Calculated properties

| formula | space group | functional | result |
|---|---|---|---|
| Ta<sub>2</sub>NbS<sub>4</sub> | Pm | PET-MAD-S 1.6 (machine-learned potential) | unit cell volume (Z = 2) 269.3 Å³; volume per atom 19.23 Å³ |
| Sr3MgSb2O9 | P-3m1 | r²SCAN | cell volume V 191.0 Å³; number of formula units Z 1 |
| Pt<sub>7</sub>In | Fm-3m | HSE | conventional cell volume (32 atoms) 499.0 Å³; volume per atom 15.60 Å³ |
| Ba<sub>8</sub>Sr<sub>2</sub>Ag | C2/m | r²SCAN | unit-cell volume (Z = 2) 1342 Å³ |
| Ba4GdCu3O9 | Pm-3n | r²SCAN | unit-cell volume 531.8 Å³; number of formula units Z 2 |
| ZnRhF<sub>6</sub> | P-3 | r²SCAN | unit cell volume 288.2 Å³; number of formula units Z 3 |
| half-Heusler YPdSb | F-43m | r²SCAN | unit-cell volume 284.2 Å³; number of formula units Z 4 |
| α-Sn | Fd-3m | GGA-PBEsol | unit cell volume 280.3 Å³; number of atoms in the cell 8 |
| RbV<sub>2</sub>PS<sub>10</sub> | Pc | r2SCAN+rVV10 | volume of the unit cell (28 atoms) 628.3 Å³ |
| silver metaphosphate (AgPO<sub>3</sub>) | R3 | GGA-PBE | conventional cell volume (hexagonal axes, Z = 9) 2012 Å³ |
| CuAlHf2N4 | P3m1 | r²SCAN | unit cell volume 97.84 Å³; number of formula units Z 1; volume per atom 12.23 Å³ |
| NiCuAl2 | Fm-3m | r²SCAN | unit-cell volume 196.0 Å³; number of atoms in the cell 16 |
| BaCuGe<sub>3</sub> | I4mm | HISS | conventional cell volume 210.5 Å³; number of formula units Z 2 |
| K<sub>2</sub>PdBrF<sub>3</sub> | Pma2 | r2SCAN+rVV10 | unit cell volume (14 atoms) 288.5 Å³ |
| Ti<sub>15</sub>W<sub>17</sub> | Fm-3m | r²SCAN | conventional cell volume (Z = 4) 2061 Å³ |
| Al<sub>3</sub>PAsSb | Imm2 | GGA-PBE | unit cell volume 295.6 Å³; number of formula units Z 2; volume per atom 24.64 Å³ |
| Sc<sub>2</sub>AlN<sub>3</sub> | P2<sub>1</sub>/m | PET-OMAD-S (machine-learned potential) | unit cell volume 122.7 Å³; number of formula units Z 2; volume per atom 10.22 Å³ |
| rock-salt hafnium carbide | - | GGA-PBE | unit cell volume 100.3 Å³; number of formula units Z 4; volume per atom 12.54 Å³ |
| TiTa2WAl8 | Imm2 | GGA-PBEsol | unit-cell volume 372.4 Å³; number of atoms in the cell 24; volume per atom 15.52 Å³ |
| Sr5Ga2Sn | I4/mcm | r²SCAN | volume of the unit cell (Z = 4) 1147 Å³; volume per atom 35.85 Å³ |
| chromium diantimonide (CrSb<sub>2</sub>) | Pnnm | GGA-PBEsol | unit-cell volume 128.2 Å³; number of atoms in the cell 6; volume per atom 21.37 Å³ |
| thallium calcium bromide (TlCaBr<sub>3</sub>) | Pnma | r²SCAN | unit cell volume (Z = 4) 673.6 Å³; volume per atom 33.68 Å³ |
| La<sub>2</sub>In<sub>3</sub>AgS<sub>8</sub> | Imm2 | GGA-PBEsol | cell volume 703.1 Å³; number of formula units Z 2; volume per atom 25.11 Å³ |
| Hg<sub>2</sub>Zr<sub>5</sub>N<sub>4</sub> | R-3m | r²SCAN | unit cell volume (hexagonal axes, 33 atoms) 487.4 Å³ |
| Sr3Bi2Si3O12 | P-3 | HSEsol | unit cell volume (Z = 2) 588.8 Å³; volume per atom 14.72 Å³ |
| NbFe<sub>4</sub>Al<sub>8</sub> | I4/mmm | r²SCAN | unit cell volume 358.3 Å³; number of atoms in the cell 26 |
| LaNiSi<sub>2</sub> | Cmcm | GGA-PBE | conventional cell volume (16 atoms) 289.7 Å³ |
| Pb<sub>2</sub>SeTe | R3m | r²SCAN | unit cell volume (hexagonal axes, 12 atoms) 501.5 Å³ |
| La4Zn3Cu | Pmm2 | PET-OMat-S (machine-learned potential) | unit cell volume (Z = 1) 211.7 Å³ |
| KTiS<sub>2</sub> | R-3m | r2SCAN+rVV10 | volume of the unit cell (hexagonal axes, 12 atoms) 247.9 Å³ |
| AuSbTe2 | R3m | GGA-PBE | volume of the conventional unit cell (hexagonal axes, 12 atoms) 333.6 Å³ |
| BiFe(BO<sub>3</sub>)<sub>2</sub> | R-3 | HSE | cell volume (hexagonal axes) 324.3 Å³; number of formula units Z 3 |